Computed values

formula, space group, functional, result
U3Ni5Al19, Cmcm, r2SCAN, size of the spin moment per uranium atom with spin-orbit interaction included 2.18 μB
monoclinic CaLiO5Pu, "C2/c, #15", r2SCAN, size of the spin moment per plutonium atom with spin-orbit interaction included 0.98 μB
LiTl2TiBr6, C2/m, r2SCAN+U+rVV10, size of the spin moment per titanium atom with spin-orbit interaction included 0.88 μB
orthorhombic CrIr5Mn2, "Pbam, #55", r2SCAN, size of the spin moment per chromium atom with spin-orbit interaction included 2.75 μB; size of the spin moment per manganese atom with spin-orbit interaction included 3.24 μB; size of the spin moment per iridium atom with spin-orbit interaction included 0.21 μB; total spin moment (SOC included) 2.36 μB per formula unit
Pu2RuAg, P4/mmm, r2SCAN, size of the spin moment per plutonium atom with spin-orbit interaction included 4.75 μB; size of the spin moment per ruthenium atom with spin-orbit interaction included 0.60 μB; total spin moment (SOC included) 10.35 μB per formula unit
monoclinic MnNa2S6Sn2, "C2/m, #12", r2SCAN, size of the spin moment per manganese atom with spin-orbit interaction included 4.37 μB
rhombohedral Cl8NpRbZn2, "R-3, #148", r2SCAN+rVV10, size of the spin moment per neptunium atom with spin-orbit interaction included 3.56 μB; total spin moment (SOC included) 3.88 μB per formula unit
rhombohedral F6FrOs, "R-3m, #166", r2SCAN, size of the spin moment per osmium atom with spin-orbit interaction included 1.37 μB
rhombohedral Cm6ZrO12, "R-3, #148", r2SCAN, Cm-site μ_spin magnitude (incl. SO coupling) 5.92 μB; total spin moment (SOC included) 38.94 μB per formula unit
monoclinic O6PuRb3Sr2, "C2/m, #12", r2SCAN+U, size of the spin moment per plutonium atom with spin-orbit interaction included 2.65 μB; total spin moment (SOC included) 2.84 μB per formula unit
monoclinic CuNa4O8Pt3, "C2/m, #12", r2SCAN, size of the spin moment per copper atom with spin-orbit interaction included 0.61 μB
orthorhombic F8MgMn2Pb, "Cmmm, #65", r2SCAN+U, size of the spin moment per manganese atom with spin-orbit interaction included 4.24 μB
monoclinic Cl7Cs4Pu, "C2/m, #12", r2SCAN+rVV10, size of the spin moment per plutonium atom with spin-orbit interaction included 4.51 μB; total spin moment (SOC included) 4.86 μB per formula unit
monoclinic AcCeLi2Te4, "P2/m, #10", r2SCAN+rVV10, size of the spin moment per cerium atom with spin-orbit interaction included 1.04 μB
monoclinic I6Mn2Pb, "C2/m, #12", r2SCAN+U+rVV10, size of the spin moment per manganese atom with spin-orbit interaction included 4.64 μB
monoclinic MgMnTe3Tl, "P21/m, #11", r2SCAN+rVV10, size of the spin moment per manganese atom with spin-orbit interaction included 4.07 μB
monoclinic Cr2PaSe6Tl3, "C2/m, #12", r2SCAN+rVV10, size of the spin moment per chromium atom with spin-orbit interaction included 3.38 μB; size of the spin moment per protactinium atom with spin-orbit interaction included 0.41 μB; total spin moment (SOC included) 7.87 μB per formula unit
monoclinic Li3Se6UY2, "C2/m, #12", r2SCAN, size of the spin moment per uranium atom with spin-orbit interaction included 2.49 μB; total spin moment (SOC included) 2.89 μB per formula unit
monoclinic Cr5FrTe8, "C2/m, #12", r2SCAN+rVV10, size of the spin moment per chromium atom with spin-orbit interaction included 3.22 μB; size of the spin moment per tellurium atom with spin-orbit interaction included 0.18 μB; total spin moment (SOC included) 15.19 μB per formula unit
RbVSbI6, P312, r2SCAN+U+rVV10, size of the spin moment per vanadium atom with spin-orbit interaction included 2.68 μB
cubic Fe4HfMo, "F-43m, #216", r2SCAN, size of the spin moment per hafnium atom with spin-orbit interaction included 0.27 μB; size of the spin moment per molybdenum atom with spin-orbit interaction included 0.33 μB; size of the spin moment per iron atom with spin-orbit interaction included 2.57 μB; total spin moment (SOC included) 9.60 μB per formula unit
orthorhombic FePaSi2, "Pnma, #62", r2SCAN, size of the spin moment per protactinium atom with spin-orbit interaction included 0.15 μB; size of the spin moment per iron atom with spin-orbit interaction included 0.97 μB
YbPdBi, F-43m, r2SCAN+rVV10, size of the spin moment per ytterbium atom with spin-orbit interaction included 0.26 μB
K2Na2IrO4, P21/c, r2SCAN, size of the spin moment per iridium atom with spin-orbit interaction included 1.13 μB; size of the spin moment per oxygen atom with spin-orbit interaction included 0.26 μB
rhombohedral NbTe2, "R3m, #160", r2SCAN+rVV10, size of the spin moment per niobium atom with spin-orbit interaction included 0.59 μB; total spin moment (SOC included) 0.83 μB per formula unit
tetragonal Li2MnPaSe4, "I-4m2, #119", r2SCAN, size of the spin moment per manganese atom with spin-orbit interaction included 4.38 μB; size of the spin moment per protactinium atom with spin-orbit interaction included 0.81 μB
Ra3MnNb2O9, P-3m1, r2SCAN+U, size of the spin moment per manganese atom with spin-orbit interaction included 4.28 μB
monoclinic Bi2NiO6Zr, "P21/c, #14", r2SCAN+U, size of the spin moment per nickel atom with spin-orbit interaction included 1.72 μB
triclinic Ca3Mn2O12W2, "P1, #1", r2SCAN+U, size of the spin moment per manganese atom with spin-orbit interaction included 3.28 μB
hexagonal EuSnYb, "P63/mmc, #194", r2SCAN, size of the spin moment per europium atom with spin-orbit interaction included 7.03 μB; total spin moment (SOC included) 7.10 μB per formula unit
hexagonal B2NpPt6, "P6/mmm, #191", r2SCAN, size of the spin moment per neptunium atom with spin-orbit interaction included 3.41 μB
orthorhombic CmP3O9, "C2221, #20", r2SCAN, Cm-site μ_spin magnitude (incl. SO coupling) 6.30 μB